HSEsol predicts that K2NaSb (F-43m) has a net magnetic moment of 0.0 μB/atom.
DFT-PBE predicts that LiAl2B6 (P6/mmm) has a bulk modulus of 147 GPa.